Task: estimate the rev-vdW-DF2 result for Ti5WSb2 (P-4m2).
Answer: volume of the conventional unit cell (Z = 1) 139.3 Å³ and volume per atom 17.41 Å³

Q: What does SevenNet-0 (machine-learned potential) give for Mn$_6$NaZnN$_2$ (P4/mmm, no. 123)?
A: The volume of the conventional unit cell (10 atoms) is 124.3 Å³.